Computed values

When Ce3Sc2Zr2Cu3 (space group P4/mmm) is calculated with DFT (PBE), the magnetic moment is 0.00 μB/formula unit.
We ran r²SCAN+rVV10 on KNaMg2H2F4 (space group P4/mmm) and found that its magnetic moment is 0.00 μB/formula unit.
When In2CuMnS4 (space group Amm2) is calculated with TASK (remark: another spin order may be lower), the magnetic moment is 4.15 μB/formula unit.
We ran r2SCAN meta-GGA on MoO3 (space group P63cm) and found that its magnetic moment is 0.00 μB/formula unit.
We ran HSE06 hybrid DFT on Cs2KMoBr6 (space group Fm-3m) (remark: other calculations of this phase find no net moment) and found that its magnetic moment is 3.0 μB/formula unit.
We ran OFR2 on MnPt7 (space group R-3m) and found that its magnetic moment is 0.00 μB/formula unit.
When CrBr2 (space group Pnnm) is calculated with r²SCAN+U+rVV10, the magnetic moment is 4.00 μB/formula unit.
When WCrB (space group Pmma) is calculated with r2SCAN meta-GGA, the magnetic moment is 0.43 μB/formula unit.
When YMoC2 (space group Pnma) is calculated with DFT (PBEsol), the magnetic moment is 0.00 μB/formula unit.
When RuFe2 (space group Fmmm) is calculated with DFT (PBEsol) (remark: another spin order may be lower), the magnetic moment is 5.75 μB/formula unit.
We ran r²SCAN+rVV10 on Ba2Ge (space group Fm-3m) and found that its magnetic moment is 0.00 μB/formula unit.
We ran DFT (PBE) on Fe2Ni2N (space group Cmmm) (remark: another spin order may be lower) and found that its magnetic moment is 4.89 μB/formula unit.
When BaErAgS3 (space group C2/m) is calculated with r2SCAN meta-GGA (remark: 4f moments left out), the magnetic moment is 0.00 μB/formula unit.
We ran r2SCAN meta-GGA on Zr3ZnO (space group Cmcm) and found that its magnetic moment is 0.00 μB/formula unit.
When KCrCl3 (space group Pbam) is calculated with r²SCAN+U, the magnetic moment is 4.0 μB/formula unit.
We ran DFT (PBE) on ScPt (space group P6_3/mmc) and found that its magnetic moment is 0.00 μB/formula unit.